Simulation summary

compound & symmetry & case & method & remark & result \\
\hline
Cu$_{8}$Pd$_{3}$Y & #156 & - & DFT-r2SCAN & - & optical dielectric constant (real part, 633 nm) -9.0; imaginary permittivity ε″ at 633 nm 22 \\
V0.875Ti0.125O2 & Pmma & random alloy & r2SCAN+U & The cell didn't keep the structure that is given, since the atoms of one kind of site moved 0.17 Å together, so its values are those of a distorted form & V/N 9.9 Å³/atom \\
Sn$_{2}$S$_{3}$Se & #2 & +1.6% biaxial strain parallel to (100) & rVV10 & - & frequency of the lowest Γ-point optical mode (negative values denote imaginary frequencies) 59.98 cm-1 \\
V10Si6N & P-31m & - & DFT-r2SCAN & - & magnetic polarization J 0.091 T; spin polarization of the density of states at the Fermi level 13 % \\
C54 TiSi$_{2}$ & #70 & - & r2SCAN, harmonic & - & ω$_{max}$ (r2SCAN) 442 cm-1; lowest r2SCAN vibrational frequency among modes that double the unit cell (negative for an imaginary mode) 125 cm-1; r2SCAN upper-to-lower edge frequency ratio of the lowest phonon band gap (1 if no gap) 1.00 \\
Ga$_{4}$Co$_{3}$ & #166 & - & DFT-r2SCAN & - & pressure coefficient dω/dp of the highest optical phonon 4.0 cm-1/GPa; mode Grüneisen parameter of the highest-frequency phonon 2.13; minimum mode Grüneisen parameter γ$_{min}$ (ω ≥ 50 cm-1) 1.6; K$_{0}$ 141 GPa \\
glassy As$_{16}$Se$_{84}$ & - & - & r2SCAN+rVV10 & a learned potential made the glass; this method failed its lab check; its conductivities tend to be low & Allen-Feldman thermal conductivity at room temperature 0.141 W/(m K); thermal diffusivity at room temperature 0.108 mm²/s \\
MoPu$_{3}$Na$_{4}$N$_{8}$ & #8 & - & DFT-r2SCAN & - & nearest-neighbour bond length d(Mo–N) 1.83 Å; nearest-neighbour bond length d(Pu–N) 2.13 Å; nearest-neighbour bond length d(Na–N) 2.43 Å \\
TaMnTe$_{5}$ & #63 & - & r2SCAN+rVV10 & - & avg. Bader vol. (Mn) 12.4 Å³; avg. Bader vol. (Ta) 15.0 Å³; avg. Bader vol. (Te) 33.8 Å³ \\
Bi$_{2}$AlSe$_{2}$BrCl$_{4}$ & P$\bar{1}$ & - & r2SCAN+rVV10 & - & C24 2.0 GPa; C25 -1.5 GPa; C26 -2.9 GPa; C34 1.9 GPa; C35 -4.7 GPa; C36 -0.1 GPa \\
AlSiP$_{3}$ & #62 & - & DFT-r2SCAN & - & main Raman peak position 342 cm-1; area fraction of the most intense Raman line in per cent 18; Raman efficiency (strongest line) 1500 ×10⁻⁹ per cm per sr; Raman efficiency (total) 8500 ×10⁻⁹ per cm per sr; ⟨ε$_{∞}$⟩ 11.96 \\
In$_{2}$Y$_{5}$Ge$_{2}$ & #64 & - & DFT-r2SCAN & - & electric field gradient (EFG) V$_{zz}$ at indium nuclei 15.2 ×10²¹ V/m²; (V$_{xx}$ − V$_{yy}$)/V$_{zz}$ at the In site 0.49; In quadrupolar coupling constant C$_{Q}$ (absolute value) 283 MHz; In NQR frequency ν$_{NQR}$ (highest line) 46.3 MHz; electric field gradient (EFG) V$_{zz}$ at germanium nuclei 4.92 ×10²¹ V/m²; (V$_{xx}$ − V$_{yy}$)/V$_{zz}$ at the Ge site 0.32 \\